Calculated properties

Compound; Space group; Functional; Result
monoclinic Pd6AgAu3In2; Cm, no. 8; MS-PBEl; "conventional cell volume 389.5 Å³; number of atoms in the cell 24"
Lu3Pu2B4; P-3m1; DFT (PBE); "cell volume V 143.2 Å³; number of atoms in the cell 9"
triclinic AgCdInS3; P1, no. 1; r2SCAN meta-GGA; "volume of the unit cell 298.3 Å³; number of atoms in the cell 12"
W3Mo; I4/mmm; DFT (PBEsol); "unit cell volume 249.7 Å³; number of formula units Z 4"
CoO2; P-31m; r2SCAN+rVV10; "volume of the unit cell 74.61 Å³; number of atoms in the cell 9"
orthorhombic Pd2HfGa; Pmmn, no. 59; r2SCAN meta-GGA; "conventional cell volume 128.5 Å³; number of atoms in the cell 8"
tetragonal Ti3Pd4; I4/mmm, no. 139; HSE06 hybrid DFT; "conventional cell volume 216.4 Å³; number of formula units Z 2"
VFe2; I4/mmm; DFT (PBE); "unit cell volume 71.82 Å³; number of atoms in the cell 6"